r2SCAN+rVV10 predicts that potassium neptunium plutonium selenide (K₂Np₂PuSe₆) in C2/m, #12 has a formation energy per atom of -1.76 eV atom⁻¹.

r2SCAN+rVV10 predicts that Cu2ZnNiTe4 in I-42m has a formation energy per atom of -0.14 eV atom⁻¹.

HSE gives TiV₅Cr₂ intermetallic in I4/mmm, #139 a formation energy per atom of 0.32 eV atom⁻¹.

r²SCAN gives tantalum nickel boride (Ta₂Ni₃B₂) in Cmmm, #65 a formation energy per atom of -0.48 eV atom⁻¹.

MACE-MPA-0 (machine-learned potential) gives Ge4 Ta2 Ti1 V4 Zr1 in Pmm2, #25 a formation energy per atom of -0.50 eV atom⁻¹.

r2SCAN+rVV10 predicts that CsNaIrCl6 in P312 has a formation energy per atom of -1.36 eV atom⁻¹.

r²SCAN predicts that lanthanum zinc arsenide (LaZn₃As₃) in Ama2, #40 has a formation energy per atom of -0.71 eV atom⁻¹.

r²SCAN gives yttrium rhodium boride (YRh₁₂B₆) in R3̄m, #166 a formation energy per atom of -0.41 eV atom⁻¹.

r2SCAN+rVV10 gives Ce1 I1 Te1 in Pmmn, #59 a formation energy per atom of -1.65 eV atom⁻¹.

MACE-MPA-0 (machine-learned potential) predicts that scandium zinc nitride (Sc₃ZnN) in P6₃/m, #176 has a formation energy per atom of -0.90 eV atom⁻¹.

r²SCAN gives SrCd₂Bi₂ intermetallic in P3̄m1, #164 a formation energy per atom of -0.50 eV atom⁻¹.

GGA-PBEsol predicts that potassium silver gold chloride (K₃Ag₂AuCl₆) in C2/m, #12 has a formation energy per atom of -1.13 eV atom⁻¹.